| Crystal | Symmetry | Theory | Remark | Result |
|---|---|---|---|---|
| Cs4BaCl6 | R-3c | r2SCAN+rVV10 | - | conventional cell volume (hexagonal axes, Z = 6) 2544 Å³; volume per atom 38.54 Å³ |
| Ge5Sn | P2/m, #10 | DFT-PBEsol | - | volume of the unit cell (Z = 2) 297.6 Å³ |
| rubidium aluminum tungstate (RbAlW2O8) | P-1, #2 | DFT-r2SCAN | - | cell volume (12 atoms) 172.1 Å³ |
| WMoO6 | Imma, #74 | PET-OMAD-S (machine-learned potential) | - | conventional cell volume (32 atoms) 446.4 Å³ |
| TiPd4Cu3 | Im-3m, #229 | DFT-r2SCAN | - | volume of the conventional unit cell 218.9 Å³; number of formula units Z 2; volume per atom 13.68 Å³ |
| Ta2AuGa | Cmm2, #35 | TM | - | cell volume 134.8 Å³; number of atoms in the cell 8 |
| Y2Fe4Si3Ge | Amm2 | DFT-r2SCAN | - | unit cell volume 299.8 Å³; number of atoms in the cell 20 |
| YScCS | P63mc, #186 | DFT-HSE06 | - | volume of the conventional unit cell 137.1 Å³; number of formula units Z 2 |
| MgPd2As | Cmcm, #63 | DFT-r2SCAN | - | unit cell volume (16 atoms) 262.0 Å³ |
| Fe6Co5Pt | Pmmm, #47 | SevenNet-l3i5 (machine-learned potential) | doubtful: it relaxed to a cell whose proportions differ from the given one's by over 8% | unit-cell volume 138.5 Å³; number of atoms in the cell 12 |
| TiSnAs2S2 | Imm2, #44 | DFT-PBE | - | unit cell volume 244.3 Å³; number of formula units Z 2 |
| Rb3NaBe2F8 | P-3m1, #164 | DFT-r2SCAN | - | volume of the unit cell 211.3 Å³; number of atoms in the cell 14 |
| Ge2Mg2Se3Te | Cm | DFT-r2SCAN | - | volume of the unit cell 375.5 Å³; number of atoms in the cell 16; volume per atom 23.47 Å³ |
| Hf3Te2 | I4/mmm | rVV10 | - | conventional cell volume 256.8 Å³; number of atoms in the cell 10; volume per atom 25.68 Å³ |
| Y3AgAu2Cu3In3 | Imm2, #44 | DFT-HSE06 | - | unit cell volume (Z = 2) 475.8 Å³ |
| cubic SrF2 | Fm-3m | DFT (LDA) | - | volume of the conventional unit cell 182.3 Å³; number of formula units Z 4; volume per atom 15.19 Å³ |
| Zn2PBr | P3m1, #156 | r2SCAN+D3(BJ) | - | conventional cell volume 93.12 Å³; number of atoms in the cell 4; volume per atom 23.28 Å³ |
| YGe2TaO6 | P4/mmm, #123 | DFT-PBEsol | - | unit cell volume (10 atoms) 139.4 Å³ |
| potassium manganese fluoride (KMnF3) | I4/mcm, #140 | r2SCAN+U | - | unit cell volume 293.0 Å³; number of formula units Z 4 |
| AgSbO3 | Fd-3m | DFT-PBE | - | volume of the unit cell 1135 Å³; number of formula units Z 16 |
| MgAu2Ga | Fm-3m | DFT-PBEsol | - | conventional cell volume (Z = 4) 268.4 Å³; volume per atom 16.78 Å³ |
| Cu3ScSe3 | R-3, #148 | DFT-r2SCAN | - | volume of the conventional unit cell (hexagonal axes, Z = 6) 775.7 Å³ |
| tin monosulfide (SnS) | Pnma, #62 | WC | - | unit-cell volume 191.1 Å³; number of formula units Z 4; volume per atom 23.89 Å³ |
| silica (SiO2) | P21/c, #14 | DFT-r2SCAN | - | volume of the conventional unit cell (Z = 24) 1152 Å³ |
| NiGe4As2 | Pnma, #62 | DFT-r2SCAN | - | unit cell volume 549.6 Å³; number of formula units Z 4 |
| copper bismuth oxide (Bi2CuO4) | P4/ncc, #130 | r2SCAN+U | - | unit cell volume 422.8 Å³; number of atoms in the cell 28; volume per atom 15.10 Å³ |
| TaMo3S7Te | Cm, #8 | PBE+D3(BJ) | - | volume of the conventional unit cell 442.8 Å³; number of atoms in the cell 24 |
| ZnCdHgSe2Te | Cm | DFT-r2SCAN | - | cell volume (24 atoms) 690.7 Å³ |
| Ba3SrPd4Te4 | C2 | MACE-MPA-0 (machine-learned potential) | - | volume of the conventional unit cell 719.7 Å³; number of atoms in the cell 24 |
| Ag2ZnBr2I2 | P1, #1 | PET-OMat-S (machine-learned potential) | - | volume of the unit cell (Z = 1) 242.5 Å³ |
| In2TiBr2I4 | C2/m, #12 | DFT-PBEsol | - | cell volume (18 atoms) 597.4 Å³; volume per atom 33.19 Å³ |
| Co3Au | Pm-3m, #221 | MACE-MPA-0 (machine-learned potential) | - | volume of the unit cell (Z = 1) 50.73 Å³ |